First-principles data

1. Ir3Te8 in R-3: r2SCAN polarization-dependent reflectance difference (555 nm) 8 points